Simulation summary

crystal	space group	theory	remark	energy relative to the composition-weighted average of Co4Fe3Ni and Co4Ru3Ni in their P-4m2 forms [meV/atom]
Co8Fe5RuNi2	Fmm2, #42	PBEsol	doubtful	18.68